Computed values

Q: What does DFT (PBEsol) give for orthorhombic NbTiMo₄ (Cmm2)?
A: The lowest optical phonon at the zone centre (negative if imaginary) is 69.13 cm⁻¹.

Task: estimate the DFT (PBEsol) result for hexagonal ScPd₂Ga (P6₃/mmc).
Answer: lowest optical phonon at the zone centre (negative if imaginary) 65.51 cm⁻¹, resistivity from phonons at 300 K (in the basal plane) 19.10 μΩ cm, resistivity from phonons at 300 K (along c) 38.46 μΩ cm, electron-phonon coupling constant λ 0.477 and electrons' mean free path at 300 K 5.062 nm

Q: What does HISS give for SrAg5 (F-43m) (at 0.5 GPa)?
A: The lowest optical phonon at the zone centre (negative if imaginary) is 50.59 cm⁻¹.

Task: estimate the DFT (PBEsol) result for cubic MnCo₂Al (Fm-3m) (+1.6% equibiaxial strain in (001)).
Answer: lowest optical phonon at the zone centre (negative if imaginary) 234.7 cm⁻¹

Task: estimate the DFT (r2SCAN) result for rhombohedral KLaS₂ (R-3m).
Answer: lowest optical phonon at the zone centre (negative if imaginary) 95.44 cm⁻¹, mean electronic relative permittivity 4.350, long-wavelength refractive index (mean over directions) 2.086 and birefringence (extraordinary less ordinary index) -0.264

Task: estimate the DFT (PBEsol) result for rhombohedral BaSrMgPd (R3m).
Answer: lowest optical phonon at the zone centre (negative if imaginary) 56.54 cm⁻¹

Q: What does DFT (PBEsol) give for tetragonal AlP (P4₂/mnm) (+3% equibiaxial strain in (100))?
A: The lowest optical phonon at the zone centre (negative if imaginary) is 54.91 cm⁻¹.

Q: What does DFT (PBEsol) give for tetragonal ordered GaP₀.₅As₀.₂₅Sb₀.₂₅ (I-42m)?
A: The lowest optical phonon at the zone centre (negative if imaginary) is 76.35 cm⁻¹, the mean lattice thermal conductivity at 300 K is 24.43 W/(m K), the lattice thermal conductivity across the c axis at 300 K is 25.77 W/(m K), the lattice thermal conductivity along the c axis at 300 K is 21.74 W/(m K) and the mean lattice thermal conductivity at 300 K with a single isotope of each element is 24.99 W/(m K).

Q: What does r2SCAN+rVV10 give for Ti3S4Te2 (P-3m1)?
A: The lowest optical phonon at the zone centre (negative if imaginary) is 22.68 cm⁻¹.

Task: estimate the PET-OMat-S (machine-learned potential) result for Rb2Na2ZrS3Se (P1).
Answer: lowest optical phonon at the zone centre (negative if imaginary) 37.45 cm⁻¹

Q: What does HSE06+D3 give for PH2F3 (Cmcm) (at 0.5 GPa)?
A: The lowest optical phonon at the zone centre (negative if imaginary) is -31.62 cm⁻¹.

Task: estimate the r2SCAN+D3(BJ) result for triclinic AsCl₂Br (P1) (8 GPa).
Answer: lowest optical phonon at the zone centre (negative if imaginary) 78.62 cm⁻¹

Q: What does r2SCAN+D3(BJ) give for orthorhombic YScO₃ (Imma)?
A: The lowest optical phonon at the zone centre (negative if imaginary) is -103.1 cm⁻¹, the mean electronic relative permittivity is 4.349 and the long-wavelength refractive index (mean over directions) is 2.085.

Q: What does DFT (PBEsol) give for tetragonal RbLiWO₄ (I-4) (-3.6% strain applied along the [001] axis)?
A: The lowest optical phonon at the zone centre (negative if imaginary) is 77.91 cm⁻¹.

Q: What does DFT (r2SCAN) give for rhombohedral AuNiO₂ (R-3m)?
A: The lowest optical phonon at the zone centre (negative if imaginary) is 127.5 cm⁻¹.

Q: What does HSE06+D3(BJ) give for dehydroxylated pyrophyllite (Al₂Si₄O₁₁) (-0.75% strain applied along the [010] axis)?
A: The lowest optical phonon at the zone centre (negative if imaginary) is 70.64 cm⁻¹.